Simulation summary

When valence-band holes in γ-InSe is calculated with r2SCAN+SOC (remark: The undoped crystal's own electrons and holes change the coefficient by 10 μV/K or more up to 10¹⁸ per cm³ at 900 K, and the second set's often at heavier doping and lower temperature too. Those values hang on the gap, and on giving electrons and holes the same relaxation time. r2SCAN usually makes a gap too narrow. HSE06 gives these bands a gap of 1.13 eV), the S at carrier concentration 1e+18 cm⁻³ and T = 900 K is 523 uV/K, the S at carrier concentration 1e+19 cm⁻³ and T = 900 K is 372 uV/K, the S at carrier concentration 1e+20 cm⁻³ and T = 900 K is 187 uV/K and the S at carrier concentration 1e+21 cm⁻³ and T = 900 K is 59 uV/K.
When conduction-band electrons in Na3NpO4(OH)2 (space group No. 43) is calculated with HSE06+SOC (remark: The electrons are so heavy that they may hop rather than move in bands, which the calculation assumes), the S at carrier concentration 1e+18 cm⁻³ and T = 900 K is -817 uV/K, the S at carrier concentration 1e+19 cm⁻³ and T = 900 K is -619 uV/K, the S at carrier concentration 1e+20 cm⁻³ and T = 900 K is -420 uV/K and the S at carrier concentration 1e+21 cm⁻³ and T = 900 K is -215 uV/K.
We ran HSE06+SOC on conduction-band electrons in Tl2TiO3 (space group No. 62) and found that its S at carrier concentration 1e+18 cm⁻³ and T = 900 K is -575 uV/K, its S at carrier concentration 1e+19 cm⁻³ and T = 900 K is -380 uV/K, its S at carrier concentration 1e+20 cm⁻³ and T = 900 K is -208 uV/K and its S at carrier concentration 1e+21 cm⁻³ and T = 900 K is -89 uV/K.
When valence-band holes in Al2SiSe (space group No. 122) is calculated with r2SCAN+SOC, the S at carrier concentration 1e+18 cm⁻³ and T = 900 K is 765 uV/K, the S at carrier concentration 1e+19 cm⁻³ and T = 900 K is 568 uV/K, the S at carrier concentration 1e+20 cm⁻³ and T = 900 K is 371 uV/K and the S at carrier concentration 1e+21 cm⁻³ and T = 900 K is 181 uV/K.
We ran r2SCAN+SOC on valence-band holes in ordered Ga0.5Al0.5P (space group No. 122) and found that its S at carrier concentration 1e+18 cm⁻³ and T = 900 K is 709 uV/K, its S at carrier concentration 1e+19 cm⁻³ and T = 900 K is 510 uV/K, its S at carrier concentration 1e+20 cm⁻³ and T = 900 K is 314 uV/K and its S at carrier concentration 1e+21 cm⁻³ and T = 900 K is 136 uV/K.
We ran HSE06+SOC on valence-band holes in ordered GeTe0.8Se0.2 (space group No. 12) and found that its S at carrier concentration 1e+19 cm⁻³ and T = 900 K is 242 uV/K, its S at carrier concentration 1e+20 cm⁻³ and T = 900 K is 206 uV/K and its S at carrier concentration 1e+21 cm⁻³ and T = 900 K is 94 uV/K.
We ran r2SCAN+SOC on conduction-band electrons in CaCl2-type CaBr2 (space group No. 58) and found that its S at carrier concentration 1e+18 cm⁻³ and T = 900 K is -681 uV/K, its S at carrier concentration 1e+19 cm⁻³ and T = 900 K is -484 uV/K, its S at carrier concentration 1e+20 cm⁻³ and T = 900 K is -296 uV/K and its S at carrier concentration 1e+21 cm⁻³ and T = 900 K is -154 uV/K.
We ran r2SCAN+SOC on valence-band holes in BaNiO3-type BaTiS3 (remark: The undoped crystal's own electrons and holes change the coefficient by 10 μV/K or more up to 10²⁰ per cm³ at 300 K, up to 10²⁰ at 600 K and up to 10²¹ at 900 K, and the second set's often at heavier doping and lower temperature too. Those values, of which some even have their sign reversed, hang on the overlap, and on giving electrons and holes the same relaxation time. r2SCAN can close a real gap. HSE06 gives these bands a gap of 0.17 eV) and found that its S at carrier concentration 1e+18 cm⁻³ and T = 900 K is -1 uV/K, its S at carrier concentration 1e+19 cm⁻³ and T = 900 K is 2 uV/K, its S at carrier concentration 1e+20 cm⁻³ and T = 900 K is 40 uV/K and its S at carrier concentration 1e+21 cm⁻³ and T = 900 K is 157 uV/K.